Calculated properties

Crystal; Space group; System; Method; Remark; Result
Al1 Nb2 Ni2; Cmmm; -; DFT-r2SCAN; -; "elastic shear modulus 72.7 GPa; elastic modulus (E) 193 GPa; transverse contraction ratio 0.33; density 7.71 g cm⁻³; modulus of hydrostatic compression 184 GPa; universal elastic anisotropy index 0.87"
H2 Mn1 O7 P2; C2/c; at T = 300 K; r²SCAN+U; -; "lattice thermal conductivity κL of an individual 100 nm crystallite along the a axis 2.6 W/(m K); intragranular κ_lat along the b axis (grain size 100 nm) 2.3 W/(m K); lattice contribution to the thermal conductivity along c within one grain of size 100 nm 2.0 W/(m K)"
I6 K2 Rb1 Sc1; R3; -; r²SCAN0; -; theoretical lowest direct band-gap energy E_dir 4.833 eV
Al1 Na3 P2; Ibam; -; DFT-HSE06; -; theoretical E_gap 2.2 eV
Al2 Ga1 N3; P31m; neutral N vacancy (next to 4 Al), 36-atom supercell, elemental reference states; r²SCAN+D4; doubtful: it includes the strain energy of another functional's geometry; defect formation enthalpy ΔHf 7.0 eV
β-CdUO4; -; -; DFT-r2SCAN; -; "dNN(U–O) 1.94 angstrom; dNN(Cd–O) 2.26 angstrom"
(110) C1 N4 Nb1 Ti4 surface; I4/mmm; 8.5 Å slab; DFT-r2SCAN; -; surface energy σ 1.5 J/m²
SrCuGa2Al; I-4m2; -; DFT-r2SCAN; -; density of electronic states at εF 0.32 per eV per atom
ε-InSe; P-6m2; -; r²SCAN+rVV10 and r²SCAN; -; "peak electromechanical coupling k² of the shear thickness mode 0.0 %; largest thin-film piezoelectric coefficient e31,f 0.01 C/m2; energy harvesting figure of merit in the optimum orientation 0 GPa"
Ba5 Ca4 Mn4 O21 Y4; I4/m; -; r²SCAN+U; -; "maximum on-site magnetic moment 3.19 Bohr magnetons; μ_0M_s 0.00 T; energy of the lowest non-ferromagnetic order relative to the ferromagnetic state -7.3 meV per magnetic atom"
Cd1 Se1 Te1 Zn1; I212121; -; r²SCAN+rVV10; -; "C44 26.6 GPa; C55 26.9 GPa; C66 27.6 GPa"
Cu1 Na1 O4 Pt1; Imma; -; DFT-r2SCAN; -; "electron effective mass along the a axis 3.1 m_e; electron mass parallel to the b-axis 28 m_e; effective mass of electrons along the crystallographic c axis 46 m_e"
Ga on the shared Ge/Si sublattice at the interface of CoSi2(001) with Si0.5Ge0.5(001); -; 1.62 x 10^14 cm^-2; DFT-HSE06; "another sort of site lies lower; the contact is strongly strained; an idealized interface; the same calculation in r2SCAN failed its lab check"; "impurity segregation energy (interface minus bulk Si0.5Ge0.5) -0.56 eV; impurity segregation energy (interface minus bulk CoSi2) -0.55 eV; partitioning energy (bulk CoSi2 minus bulk Si0.5Ge0.5) -0.01 eV"
As2 Pd1 Si3; P1; -; DFT-r2SCAN; -; theoretical E_gap 0.0 eV
Fe2 Ge4 Sc3; P-1; -; DFT-r2SCAN; -; maximum ρλ over the transport axes 44.3 ×10⁻¹⁶ Ω m²
Cs1 F8 H2 W1; P-1; -; r²SCAN+U; -; "Cs 5p electron count per atom (filled states) 6.0; cesium 5p band centre (filled states only, valence band top at zero) -7.18 eV; W 5d electron count per atom (filled states) 2.9; tungsten 5d band centre (filled states only, valence band top at zero) -5.73 eV; H 1s electron count per atom (filled states) 0.2; hydrogen 1s band centre (filled states only, valence band top at zero) -8.68 eV"
Br6 Cs1 Li1 Pt1; P312; -; r²SCAN+rVV10 shifted to the HSE06 gap; -; "absorption threshold for vertical transitions at α = 1 μm⁻¹ 2.87 eV; theoretical optical absorption onset relative to Eg 0.02 eV; absorption threshold for vertical transitions at α = 10 μm⁻¹ 2.97 eV; direct contribution to the absorption coefficient at 589 nm 0.00 per μm; ideal PCE at 0.5 μm absorber thickness (direct transitions only) 6.2 %"
Ag5 Ir1 Mg6; Immm; -; DFT-r2SCAN; -; maximum ρλ over the transport axes 15.2 ×10⁻¹⁶ Ω m²
Nb5Te4(100) deposited on Ta2Ni(211); -; -; r²SCAN+rVV10; -; "interfacial work of separation 2.29 J/m²; minimum atom–atom distance between film and substrate 2.53 angstrom; contact potential difference V_CPD -0.269 eV"
ordered Mg0.75Zn0.25O; Cmmm; (001) in-plane biaxial strain of +1%; DFT-PBEsol; -; "frequency of the lowest Γ-point optical mode (negative values denote imaginary frequencies) 151.8 cm⁻¹; lattice thermal conductivity (κxx + κyy + κzz)/3 at 300 K 15.96 W/(m K); directionally averaged lattice thermal conductivity at 300 K without isotope scattering 16.49 W/(m K)"
body-centered cubic W(100) deposited on NbC(100); -; -; r²SCAN+rVV10; -; "interfacial work of separation 6.40 J/m²; minimum atom–atom distance between film and substrate 2.07 angstrom; contact potential difference V_CPD 0.491 eV"
Ag2 Ba2 Np1 S5; C2/m; -; r²SCAN+rVV10; -; "fully spin-polarised energy range at the top of the valence band 0.10 eV; energy separation between the spin-up and spin-down conduction band minima 0.76 eV"
O5 Sc2 Si1; I41/amd; -; DFT-r2SCAN; -; "Vzz(Sc) -2.47 ×10²¹ V/m²; EFG asymmetry (Sc) 0.68; magnitude of e²qQ/h at the Sc site 13.1 MHz; highest-frequency Sc NQR line 2.67 MHz; Vzz(Si) 1.49 ×10²¹ V/m²; EFG asymmetry (Si) 0.00"
Cr1 Nb1 Ru1 Se6; P-1; -; r²SCAN+rVV10; -; mean atomic volume 21 Å3/atom
Hf7TiO16; P1; N on O's site, site 1a at 0.88 0.13 0.76; r²SCAN with HSE06 band edges; further charges may be stable; "ε(3+/2+) − Ev 1.34 eV; Ec − ε(3+/2+) 3.40 eV; ε(2+/1-) − Ev 1.48 eV; Ec − ε(2+/1-) 3.27 eV"
F6 Li1 Ni1 Zn1; P42nm; -; DFT-HSE06; -; theoretical minimum direct energy gap 2.78 eV
pyromorphite (Pb5(PO4)3Cl); -; (10-12)-oriented surface, top layer O (out of Pb2O), then a half layer of Pb2O2, O, a half layer of Pb2P2O2, a half layer of Pb2O2, 2 Pb (out of Pb2O) and O, from the bulk band edges; DFT-r2SCAN; -; valence band maximum below the vacuum level 6.3 eV
Ba3Y2O6; I4/mmm; Mg on Y's site; r²SCAN with HSE06 band edges; -; free-to-bound emission linewidth at 300 K (electron capture in charge state 0) 0.63 eV
Cd1 F6 Hf1; P4/mmm; ε_biax = -2.25% in the (001) plane, all other strains zero; DFT-r2SCAN; -; "E_strained − E_unstrained 17.14 meV/atom; mean biaxial stress (tension positive) -6.082 GPa"
Ca5 S6 Sr1; C2/m; substitutional Cl on the S site, Wyckoff position 8j (0.24, 0.33, 0.75), chemical potential limit giving the lowest defect formation energy; r²SCAN with HSE06 band edges; further charges may be stable; "defect formation energy at the valence band maximum (q = +1) -3.06 eV; defect formation energy at the valence band maximum (q = 0) 0.32 eV"
(011) Ge3 Sc2 surface; Immm; -; DFT-r2SCAN; -; adsorption energy of the undissociated N2 molecule with the r²SCAN meta-GGA -0.40 eV
Cr1 Cu4 Pd5; P4/mmm; -; r²SCAN + SOC; -; "magnetocrystalline anisotropy constant -0.24 MJ/m³; magnetic anisotropy ΔE -0.20 meV per magnetic atom"